First-principles data

## ferroelectric LiTaO3 (No. 161)
DFT (PBE) results
conventional cell volume (hexagonal axes, Z = 6): 326.4 Å³
volume per atom: 10.88 Å³

## fcc Ga
DFT (PBE) results
conventional cell volume: 75.31 Å³
number of atoms in the cell: 4
volume per atom: 18.83 Å³

## Ag4ZnGa (No. 62)
r2SCAN meta-GGA results
conventional cell volume: 394.1 Å³
number of atoms in the cell: 24

## CdTi2Mo (No. 123)
DFT-LDA results
conventional cell volume (Z = 1): 64.68 Å³
volume per atom: 16.17 Å³

## BaGa2Si2 (No. 139)
DFT (PBE) results
conventional cell volume (10 atoms): 219.3 Å³

## Na3Ba2Th3F18 (Cm)
r2SCAN+rVV10 results
conventional cell volume: 1583 Å³
number of atoms in the cell: 104

## CuO (P42/mmc)
DFT (PBEsol) results
conventional cell volume: 42.72 Å³
number of formula units Z: 2

## PdCu2In2 (No. 166)
HSE03 results
conventional cell volume (hexagonal axes, 15 atoms): 247.0 Å³

## ZrTiPt (Imma)
r2SCAN meta-GGA results
conventional cell volume: 214.4 Å³
number of formula units Z: 4

## tetragonal BaWO4
PET-MAD-S 1.6 (machine-learned potential) results
conventional cell volume (24 atoms): 403.5 Å³
volume per atom: 16.81 Å³

## Hg2GaCl (No. 11)
r2SCAN+rVV10 results
conventional cell volume (Z = 2): 201.1 Å³

## InAlPAs (No. 160)
PBEsol+D3(BJ) results
conventional cell volume (hexagonal axes): 281.3 Å³
number of atoms in the cell: 12
volume per atom: 23.44 Å³